Simulation summary

With r²SCAN, we obtain for Ge4La3Mg2 [C2/m, no. 12] a convex hull distance ΔE_hull of 38 meV atom⁻¹, an E_coh of 4.18 eV/atom, a density of states at the Fermi level of 0.28 per eV per atom, a γ_bare of 5.85 mJ/(mol K²) and a density of 5.68 g/cm^3.